| crystal | space group | system | theory | maximum distance from Sc to its first-shell neighbors [Å] | perpendicular strain ε_⊥ along the (001) normal [%] |
|---|---|---|---|---|---|
| ScTaO₄ | C2/c | (001)-plane biaxial strain: -1.2% | HSE | 2.400 | 1.095 |